VPd6Pt2 in Fmmm by DFT (r2SCAN) => volume of the unit cell (Z = 4) 529.6 Å³
TiTa2Fe4IrSn3 in I-4m2 by DFT-PBEsol => unit cell volume (22 atoms) 338.1 Å³
zinc-blende SiGe in F-43m by DFT-PBEsol => cell volume V 175.4 Å³, number of atoms in the cell 8
CuVS2 in P-3m1 by AM05 (remark: not the ground state; doubtful) => cell volume 55.44 Å³, number of formula units Z 1
RhCu in R-3m by DFT (r2SCAN) => volume of the conventional unit cell (hexagonal axes) 76.92 Å³, number of formula units Z 3
Cs2SnI4Cl2 in I4/mmm by DFT (r2SCAN) => cell volume V 759.1 Å³, number of formula units Z 2
L10 FePt in P4/mmm by DFT (LDA) => conventional cell volume (Z = 1) 26.09 Å³
ordered CdTe0.8Se0.2 in P3m1 by r2SCAN+rVV10 => volume of the conventional unit cell (20 atoms) 666.8 Å³, volume per atom 33.34 Å³
Li2TiF6 in P42/mnm by r2SCAN+U => volume of the conventional unit cell 189.9 Å³, number of formula units Z 2
Al3BNP3 in Cm by DFT-PBEsol => unit cell volume 247.8 Å³, number of atoms in the cell 16
Ta3TiC4 in I4/mmm by DFT (r2SCAN) => volume of the unit cell 174.8 Å³, number of atoms in the cell 16, volume per atom 10.92 Å³
HfTiN2 in Pmmn by MACE-MPA-0 (machine-learned potential) => unit-cell volume 84.80 Å³, number of formula units Z 2
LiMnTe2 in Pc by DFT (r2SCAN) => volume of the conventional unit cell 221.2 Å³, number of atoms in the cell 8
Cs4HgGa12Sb6P4 in R3 by DFT (r2SCAN) => unit cell volume (hexagonal axes, 162 atoms) 4301 Å³
GeSi6C7 in R3m by rev-vdW-DF2 => cell volume (hexagonal axes, Z = 3) 468.8 Å³, volume per atom 11.16 Å³
TiMo in I4/mmm by r2SCAN+SOC => unit cell volume (Z = 8) 255.1 Å³
B2NP in P3m1 by PET-OMat-S (machine-learned potential) => volume of the unit cell (4 atoms) 35.21 Å³
Sr2ZnSi in Amm2 by DFT-PBEsol => unit cell volume 229.1 Å³, number of atoms in the cell 8
gamma′-Ni3Al in Pm-3m by EAM (force field) => unit-cell volume (4 atoms) 48.47 Å³, volume per atom 12.12 Å³
TaWC in P3m1 by DFT (r2SCAN) => cell volume V (Z = 1) 39.27 Å³, volume per atom 13.09 Å³
LiCa4B3N6 in Im-3m by DFT-PBEsol => volume of the unit cell (Z = 2) 348.7 Å³
NbMoCu in P4/nmm by hybrid DFT (HSE06) => cell volume (Z = 2) 90.88 Å³, volume per atom 15.15 Å³
LiIr in P-6m2 by DFT (LDA) => unit cell volume (Z = 1) 25.72 Å³
InAl5P2As4 in Pmm2 by SevenNet-l3i5 (machine-learned potential) => unit cell volume (12 atoms) 282.0 Å³